Computed values

DFT-r2SCAN run on magnesium orthovanadate (Mg3V2O8) in Cmce (remark: without LO-TO splitting) finished: highest Γ-point phonon frequency = 926 1/cm
PET-OMAD-S (machine-learned potential) run on SnZn2Ag2 in P4/mbm (remark: without LO-TO splitting) finished: highest Γ-point phonon frequency = 208 1/cm